At the r2SCAN+D3(BJ) level, perovskite BiInO$_3$ (space group Pna2$_1$) shows a cell volume (20 atoms) of 279.1 Å³. According to PET-OMat-S (machine-learned potential), Cu$_4$SnSb (space group P4/mmm) has a cell volume of 97.84 Å³ and a number of formula units Z of 1. According to r2SCAN+rVV10, WTeSe (space group P6$_3$mc) has a cell volume (Z = 2) of 138.4 Å³. At the DFT-r2SCAN level, Mg2ZnO3 (space group C2/c) shows a cell volume of 226.5 Å³, a number of formula units Z of 4 and a volume per atom of 9.437 Å³. At the DFT (LDA) level, Ag2HgPbTe4 (space group I-42m) shows a cell volume (Z = 2) of 526.6 Å³ and a volume per atom of 32.91 Å³. At the DFT-r2SCAN level, In$_2$AlN$_3$ (space group Cmc2$_1$) shows a cell volume of 326.2 Å³ and a number of atoms in the cell of 24. According to DFT-r2SCAN, Hf$_2$Zn$_3$Ga (space group Pmm2) has a cell volume of 99.18 Å³ and a number of atoms in the cell of 6. At the DFT-r2SCAN level, Co$_{10}$Au$_2$In$_3$Bi (space group Pmmm) shows a cell volume of 237.0 Å³ and a number of formula units Z of 1. At the MACE-MPA-0 (machine-learned potential) level, Zn3Ga2 (space group R-3m) shows a cell volume (hexagonal axes, 15 atoms) of 263.5 Å³ and a volume per atom of 17.57 Å³. At the DFT-PBE level, Ta2VMn3Ga3 (space group Ima2) shows a cell volume (Z = 4) of 522.0 Å³. According to DFT (LDA), OsRuAs$_4$ (space group P2/m) has a cell volume of 98.30 Å³ and a number of atoms in the cell of 6. According to DFT-r2SCAN, La$_2$Ni$_2$SnSiAs$_2$ (space group P4mm) has a cell volume of 173.5 Å³ and a number of formula units Z of 1.